DFT results

According to r2SCAN+DMFT at 600 K with a fixed double counting, paramagnetic, molybdenum hemicarbide (P-31m) has a band gap of the paramagnetic state from DMFT of 0.0 eV, a m*/m_band (DMFT) of 1.11, an electronic specific heat coefficient γ per formula unit from dynamical mean-field theory of 5.2 mJ/(mol K²), an instantaneous on-site magnetic moment m_inst (DMFT) of 1.742 Bohr magnetons and a long-time μ_loc (DMFT) of 0.07 Bohr magnetons. Measurements on MoC0.5 (alloy, β, hexagonal, P63/mmc) find a band gap of 0 eV (a metal, no gap). Measurements on MoC0.5 (α-Mo2C, orthorhombic, Pbcn) find a Sommerfeld coefficient of 3.41 mJ/(mol K²) (carbon ordered, low-temperature heat capacity).

According to r2SCAN+DMFT at 600 K with a fixed double counting, paramagnetic, vanadium hemicarbide (P-3m1) has a band gap of the paramagnetic state from DMFT of 0.0 eV, a m*/m_band (DMFT) of 1.19, an electronic specific heat coefficient γ per formula unit from dynamical mean-field theory of 2.8 mJ/(mol K²), a largest unscreened (instantaneous) local moment along one axis within DMFT of 1.74 Bohr magnetons and a largest PM-state long-lived site magnetic moment along one axis calculated with DMFT of 0.03 Bohr magnetons. When VC0.5 (alloy, orthorhombic, Pbcn) is measured, the band gap is 0 eV (a metal, no gap) and the Sommerfeld coefficient is 2.27 mJ/(mol K²).